| Formula | Space group | Method | Remark | Total magnetic moment [μB per formula unit] |
|---|---|---|---|---|
| Au₃RuF₇ | Imm2 | r2SCAN | another spin order may be lower | 2.49 |
| CaMgRh2O5 | Pnma | r2SCAN | - | 0.00 |
| VSi₄C₄Sn | P3m1 | r2SCAN | another spin order may be lower | 2.96 |
| K₄LiPa₃S₈ | R-3m | r²SCAN+rVV10 | - | 4.0 |
| Lu₂IrPt | P4/mmm | r2SCAN | - | 0.00 |
| Ti4CrWGa4 | P4/m | r2SCAN | another spin order may be lower | 2.80 |
| Sr₃GdRhO₆ | R-3c | r2SCAN | - | 7.00 |
| B2 CoFe | Pm-3m | HISS | - | 5.00 |
| WO3 | P4/nmm | r2SCAN | - | 0.00 |
| MnCrB8 | P2/m | r2SCAN | - | 0.78 |
| TlSnAs | R3m | r²SCAN+rVV10 | - | 0.00 |
| Ti₃Mn₂Ru | P4/mmm | r2SCAN | doubtful | 1.65 |
| trirutile Ta₂VO₆ | - | PBEsol | - | 0.00 |
| MgHgAs₄ | F222 | r2SCAN | - | 0.00 |
| ZrTiGe₂N₅ | P-6m2 | r2SCAN | the magnetic order is undecided | 0.00 |
| Pu₃Pb | Pm-3m | r2SCAN | - | 18.15 |
| Be8BCl3F16 | P2 | r2SCAN | - | 0.00 |
| FeIrPt6 | I4/mmm | r2SCAN | other calculations of this phase find no net moment | 4.97 |
| NaCa₁₄Ru(O₂)₁₆ | Imm2 | r2SCAN | the magnetic order is undecided | 3.00 |
| BaZn₂P₂ | I4/mmm | r2SCAN | - | 0.00 |
| Mn₃CoSi₄ | R3 | r2SCAN | - | 6.26 |
| Ru₂Re(NH₃)₁₀Cl₁₀ | C2/m | r²SCAN+rVV10 | - | 0.00 |
| CoAg2Cu2 | I4/mmm | PBEsol | another spin order may be lower | 1.48 |
| NiAs-type RhBi | - | PBE | - | 0.00 |
| RuCoPtNi | Pmmm | r2SCAN | another spin order may be lower | 5.15 |
| Na₅V₃O₈ | P1 | r²SCAN+rVV10 | - | 4.0 |
| Mn₁₂Fe₁₇ | Fmm2 | r2SCAN | - | 0.00 |
| SrCuScF₆ | P1 | r2SCAN | the magnetic order is undecided | 0.38 |
| ZnIn₃N₄ | P-43m | r2SCAN | - | 0.00 |
| BaLaTi₂O₆ | Fm-3m | PBE | - | 0.00 |
| BaSrNiVO₆ | F-43m | r2SCAN | another spin order may be lower | 1.0 |
| YFe₂Co | R-3m | PBE | - | 5.53 |